- Ga2Rb2As2O (C2/m, No. 12): MACE-MPA-0 (machine-learned potential) bulk modulus 28 GPa
- Li5NCl2 (R-3m, No. 166): r²SCAN bulk modulus 40 GPa
- Y3ScC2 (R-3m): HSE12s bulk modulus 73 GPa
- Pb2Sr4Ba2NF (Cmmm, No. 65): r2SCAN+rVV10 bulk modulus 37 GPa
- La5PdGa4 intermetallic (P4/mmm, No. 123): r²SCAN bulk modulus 58 GPa
- Mg6NO10H7F4 (P2_1, No. 4): r2SCAN+rVV10 bulk modulus 49 GPa
- Co16Mn8Si7As (Fm-3m, No. 225): r²SCAN bulk modulus 234 GPa
- MgCo4P8O28 (P1, No. 1): r2SCAN+U bulk modulus 58 GPa
- HfZr2Fe3 intermetallic (P4/mmm, No. 123): r²SCAN bulk modulus 134 GPa
- HfS (hafnium sulfide) (P6_3/mmc, No. 194): r²SCAN bulk modulus 158 GPa
- jamesonite FePb4Sb6S14: HSE06, Reuss's bound, as under hydrostatic pressure bulk modulus 22 GPa
- CaCo2P2 (calcium cobalt phosphide) (I4/mmm, No. 139): r²SCAN bulk modulus 100 GPa
- CaScPt2 intermetallic (P4/mmm, No. 123): r²SCAN bulk modulus 101 GPa
- Al4BPAs4 (Imm2, No. 44): PET-MAD-S 1.6 (machine-learned potential) bulk modulus 78 GPa
- Na3BaMo4O12 (sodium barium molybdenum oxide) (Im-3, No. 204): r²SCAN bulk modulus 146 GPa
- WB2O6 (P2/c, No. 13): r²SCAN bulk modulus 40 GPa
- In2Ti2O7 (C2/m): r²SCAN bulk modulus 142 GPa
- TlYTe4 (thallium yttrium telluride) (P4/nbm, No. 125): r2SCAN+rVV10 bulk modulus 37 GPa
- LaRh3Ge2 (lanthanum rhodium germanide) (P6/mmm, No. 191): r²SCAN bulk modulus 164 GPa
- Na3RuH7 (sodium ruthenium hydride) (P4_2/mnm, No. 136): r²SCAN bulk modulus 31 GPa
- B2SO6 (Ibam): r2SCAN+rVV10 bulk modulus 86 GPa
- TiNbGaC (titanium niobium gallium carbide) (P-6m2, No. 187): PET-OMat-S (machine-learned potential) bulk modulus 151 GPa
- Ca2Ta2O7 (calcium tantalum oxide) (C2/m, No. 12): r²SCAN bulk modulus 97 GPa
- Sr3LaTi2O8 (strontium lanthanum titanium oxide) (P1, No. 1): r2SCAN+U bulk modulus 131 GPa